DFT-PBEsol predicts that TiNiAl6 in C2, monoclinic has a unit-cell volume (48 atoms) of 707.5 Å³.
DFT-PBEsol gives Ag2InBS4 in I-4, tetragonal a unit-cell volume (16 atoms) of 313.4 Å³.
rev-vdW-DF2 predicts that Tm2SiI2 in R-3m has a unit-cell volume (hexagonal axes) of 461.6 Å³ and a number of atoms in the cell of 15.
DFT-r2SCAN predicts that CaGe2O5 in P-1 has a unit-cell volume of 181.8 Å³ and a number of atoms in the cell of 16.
DFT-HSE06 gives Mg2In in Immm, orthorhombic a unit-cell volume (6 atoms) of 137.4 Å³.
SevenNet-0 (machine-learned potential) predicts that VPd2Al in Fm-3m, cubic (remark: not the ground state) has a unit-cell volume (Z = 4) of 238.6 Å³.
SOGGA11 gives Mg2ZnV2O8 in C2/m a unit-cell volume (Z = 2) of 304.8 Å³.
r2SCAN+rVV10 predicts that InSiSe3 in C2/m, monoclinic has a unit-cell volume of 657.4 Å³ and a number of atoms in the cell of 20.
DFT-r2SCAN predicts that In2SiS in P3m1 has a unit-cell volume (Z = 1) of 110.2 Å³.
r2SCAN+U gives Ca5MnO6 in C2/m, monoclinic a unit-cell volume of 318.7 Å³ and a number of formula units Z of 2.
DFT-PBEsol gives SrMg6La5 in Immm a unit-cell volume of 733.6 Å³, a number of atoms in the cell of 24 and a volume per atom of 30.57 Å³.
DFT-r2SCAN predicts that Hf3Ir5 in Pbam, orthorhombic has a unit-cell volume (Z = 2) of 261.8 Å³.
PET-OMat-S (machine-learned potential) gives YScCSe in P63mc, hexagonal a unit-cell volume of 147.3 Å³ and a number of atoms in the cell of 8.
DFT-PBE gives K2PbBe2F8 in R-3m, rhombohedral a unit-cell volume (hexagonal axes) of 553.4 Å³ and a number of formula units Z of 3.
r2SCAN+rVV10 gives Pt2ScInTe5 in P-3m1, trigonal a unit-cell volume (Z = 8) of 1896 Å³.
PBE0 predicts that chalcopyrite LiGaTe2 in I-42d has a unit-cell volume of 478.6 Å³ and a number of formula units Z of 4.
MACE-MPA-0 (machine-learned potential) predicts that dicobalt nitride in Pnnm, orthorhombic has a unit-cell volume (Z = 2) of 54.79 Å³.
MACE-MPA-0 (machine-learned potential) gives CaV2B6 in Immm a unit-cell volume (18 atoms) of 175.2 Å³.
PET-OMat-S (machine-learned potential) gives Co2NCl in P3m1, trigonal a unit-cell volume (Z = 1) of 51.54 Å³.
DFT-HSE06 predicts that Na3Ba3As2Bi in P-62m, hexagonal has a unit-cell volume (9 atoms) of 289.5 Å³.
DFT-r2SCAN predicts that MgTiCu4 in F-43m, cubic has a unit-cell volume of 325.5 Å³, a number of atoms in the cell of 24 and a volume per atom of 13.56 Å³.
PET-OMat-S (machine-learned potential) predicts that LiAgV2O4 in P2/m, monoclinic has a unit-cell volume of 99.73 Å³ and a number of formula units Z of 1.
DFT-PBEsol predicts that Hg4SSe2Te in P2/m, monoclinic has a unit-cell volume (8 atoms) of 186.2 Å³.
rSCAN gives HfRuNiZn in Pmmm, orthorhombic a unit-cell volume of 56.86 Å³ and a number of formula units Z of 1.